Computed values

When V3MnRh6 (P21/m) is calculated with r2SCAN, the calculated energy gap is 0.00 eV.

We ran r2SCAN with spin–orbit coupling on n-type carriers in MgZn2Te3 (Cc) and found that its thermoelectric power at 900 K and a carrier density of 1e+18 cm⁻³ is -446 uV/K, its thermoelectric power at 900 K and a carrier density of 1e+19 cm⁻³ is -265 uV/K and its thermoelectric power at 900 K and a carrier density of 1e+20 cm⁻³ is -170 uV/K.

When Ga in contact with SiGe (001) is calculated with r2SCAN with HSE06 band edges, the electron barrier height is 0.87 eV and the hole barrier height is 0.17 eV.

We ran r2SCAN on Cr3Rh2Ir3 (Immm) and found that its rhodium site moment is -0.31 μB.

We ran HSE06 on the point defect Mn(Si) in 3C-silicon carbide (F-43m) and found that its luminescence band width at room temperature for capture of a hole by the defect with charge 0 is 0.40 eV.

When MgZrTeO6 (P-31c) (at 600 K) is calculated with r2SCAN, the force from third-order IFCs as % of that from second-order IFCs at classical thermal displacements is 19, the percentage of the inverse lifetime of heat-carrying phonons due to four-phonon collisions is 13 and the percent of lattice heat conduction due to interband phonon tunneling is 23.

When CuBSeS (Cc) is calculated with r2SCAN with spin–orbit coupling, the intrinsic Seebeck coefficient at 900 K is -258 uV/K.

We ran r2SCAN+rVV10 on C13H8Cl2N6O2 (P-1) and found that its distance to the convex hull is 430 meV/atom, its cohesive energy is 5.02 eV/atom and its ρ is 1.72 g cm⁻³.